First-principles data

Calculations on the W-Ru-Ni compound W2RuNi (#139) with PBEsol yield a conventional cell volume (Z = 2) of 110.0 Å³. Calculations on Mg2BN2Cl (C2/c) with r2SCAN yield a conventional cell volume (Z = 4) of 357.7 Å³. With PET-OMat-S (machine-learned potential), we obtain for ZrRu2Ge (zirconium ruthenium germanide) (#225) a conventional cell volume (Z = 4) of 247.7 Å³. With CHGNet 0.3.0 (machine-learned potential), we obtain for L21 Ni2MnSn a conventional cell volume (Z = 4) of 219.9 Å³. With rVV10, we obtain for CH3F2NOS (P-1) a conventional cell volume of 200.5 Å³ and a number of formula units Z of 2. Calculations on Mg3LiAg2 (P4/mmm) with r2SCAN yield a conventional cell volume (Z = 1) of 110.3 Å³. With rVV10, we obtain for Ti3S5Se (#156) a conventional cell volume (Z = 1) of 180.6 Å³. Calculations on MgZnO2 (magnesium zinc oxide) (#115) with PBE yield a conventional cell volume of 49.07 Å³ and a number of formula units Z of 1. With r2SCAN, we obtain for Ni2RhSn4 (R-3m) a conventional cell volume (hexagonal axes) of 395.4 Å³ and a number of formula units Z of 3. With PET-MAD-S 1.6 (machine-learned potential), we obtain for the La-Y-Ag-Zn compound LaYAgZn (#99) a conventional cell volume of 100.0 Å³, a number of formula units Z of 1 and a volume per atom of 25.00 Å³. Calculations on the Y-Mg compound Y2Mg3 (#123) with r2SCAN yield a conventional cell volume of 266.8 Å³, a number of formula units Z of 2 and a volume per atom of 26.68 Å³. With r2SCAN, we obtain for Fe5SiB2 (#140) a conventional cell volume (Z = 4) of 315.8 Å³ and a volume per atom of 9.870 Å³.